Computed values

crystal & space group & case & method & remark & result \\
\hline
MgV$_{6}$O$_{14}$(OH)$_{2}$·2H$_{2}$O & P1 & - & r²SCAN+U & - & EFG V$_{zz}$ (Mg) -1.50 ×10²¹ V/m²; asymmetry parameter of the electric field gradient at Mg 0.82; absolute value of the nuclear quadrupole coupling constant of magnesium 7.22 MHz; highest pure quadrupole resonance frequency of magnesium 1.97 MHz \\
GeH on ZrNCl & - & - & r²SCAN+rVV10 & - & interlayer binding energy 8.07 meV Å⁻²; interlayer separation 2.65 Å; interface dipole 0.0428 eV \\
YMgNi2Ge2 & P-3m1 & - & DFT-r2SCAN & - & elastic stiffness constant C$_{11}$ 227 GPa; elastic stiffness constant C$_{12}$ 86.0 GPa; elastic stiffness constant C$_{13}$ 58.1 GPa; elastic stiffness constant C$_{33}$ 168 GPa; elastic stiffness constant C$_{44}$ 55.9 GPa; elastic stiffness constant C$_{14}$ 20.8 GPa \\
delafossite CuCoO$_{2}$ & - & - & DFT-r2SCAN & - & modulus of elasticity in shear 78 GPa; tensile modulus 207 GPa \\
Sc$_{2}$Pd$_{4}$GaSi & Amm2 & - & DFT-r2SCAN & - & bulk modulus B 143 GPa \\
MgAu$_{5}$As & P4/mmm & - & DFT-r2SCAN & - & ε$_{2}$^inter(3 eV) 8.1; ε$_{2}$^inter(5 eV) 4.8 \\
NiCuAl & P6$_{3}$/mmc & - & DFT-r2SCAN & - & average volume of nickel atoms by Bader partitioning 16.4 Å³; average volume of copper atoms by Bader partitioning 12.7 Å³; average volume of aluminum atoms by Bader partitioning 6.3 Å³ \\
AgHgS & C2/m & - & r²SCAN+rVV10 & - & E$_{f}$ -0.14 eV/atom \\
RhIr2Pt & P4mm & - & DFT-r2SCAN & - & spectral reflectance R(λ) at 450 nm 76 %; spectral reflectance R(λ) at 550 nm 78 %; spectral reflectance R(λ) at 633 nm 78 %; spectral reflectance R(λ) at 650 nm 79 % \\
Y2O3 & Ia-3 & Ag migration by the interstitial mechanism, bixbyite, charge +1 & DFT-r2SCAN & - & 3D migration barrier 0.47 eV \\
Ca$_{2}$NiTeO$_{6}$ & P2$_{1}$/c & - & r²SCAN+U & - & percent a-axis strain at 1% volumetric strain 0.33; per cent change in b-axis length for a unit-cell volume change of 1 per cent 0.32; percent c-axis strain at 1% volumetric strain 0.36 \\
Cs2TcF6 & P-3m1 & (10-10) surface, ending in Cs over F, from the bulk band edges & DFT-HSE06 & - & surface ionization potential (IP) 6.16 eV \\
monolayer PtSe2 on ZrSiSe & - & - & r²SCAN+rVV10 with HSE06 band edges & this method failed a lab check: a barrier's change between two contacts, against spectra & n-type Schottky barrier 0.921 eV; p-type Schottky barrier 0.821 eV \\
Sr$_{4}$PbS$_{5}$ & I4/mmm & - & HISS & - & computed direct gap E$_{g}$,dir 2.170 eV \\
CrVO3 & P1 & - & r²SCAN+U shifted to the HSE06 gap & - & computed onset–gap separation (E$_{onset}$ − E$_{gap}$) 0.01 eV; threshold energy for direct absorption of 10 per micrometer 2.82 eV; direct optical absorption coefficient α at λ = 589 nm 0.00 per μm; limiting efficiency of a 0.5-micrometre-thick solar cell based on the direct absorption spectrum 11.4 % \\
SmIrIn & P6$_{3}$mc & - & DFT-r2SCAN & 4f moments left out & total magnetic moment per atom 0.00 Bohr magnetons per atom \\
Y$_{3}$NiIr$_{2}$Al$_{3}$ & P$\bar{6}$2m & - & DFT-r2SCAN & - & free-carrier plasma frequency 3.21 eV; Fermi velocity v$_{F}$ (rms) 3.48 ×10⁵ m/s; ρ$_{0}$ × λ 18.7 ×10⁻¹⁶ Ω m²; minimum plasma frequency 2.65 eV; ω$_{p}$,max 4.10 eV; figure of merit ρλ along the optimal transport axis 9.97 ×10⁻¹⁶ Ω m² \\
ZnCd$_{3}$S$_{2}$Te$_{2}$ & Cm & - & DFT-r2SCAN & - & minimum optical phonon frequency ω$_{min}$ at the Γ point (imaginary modes negative) 30.63 cm⁻¹ \\
SrPt2Al3 & C2/m & - & DFT-r2SCAN & - & d$_{NN}$(Pt–Al) 2.44 Å; d$_{NN}$(Sr–Pt) 3.11 Å; d$_{NN}$(Sr–Al) 3.24 Å \\
C$_{13}$H$_{8}$Br$_{3}$NO & P$\bar{1}$ & - & r²SCAN+rVV10 shifted to the HSE06 gap & - & long-wavelength refractive index 1.98; ε$_{∞}$ 3.93; refractive index at a wavelength of 589 nm 2.14; long-wavelength Δn 0.722; refractive-index anisotropy at 589 nm 0.984; threshold energy for direct absorption of 1 per micrometer 2.96 eV \\
TlPbOI & C2/m & - & r²SCAN+rVV10 & - & atomic volume 29.1 A^3/atom \\
V$_{2}$Pd$_{3}$ & I4/mmm & (001) slab & DFT-r2SCAN & - & surface energy 1.30 J/m² \\
GaHTe & Cm & - & DFT-HSE06 & - & computed E$_{g}$^dir 2.33 eV; computed electronic band gap E$_{g}$ with SOC included 1.85 eV; computed spin-orbit-corrected direct band-gap energy 2.18 eV \\
Fe2AsBr & R3m & - & MACE-MPA-0 (machine-learned potential) & not the ground state; doubtful: it relaxed to a cell whose proportions differ from the given one's by over 8%; without LO-TO splitting & maximum zone-center phonon frequency (no LO-TO splitting) 208 cm⁻¹ \\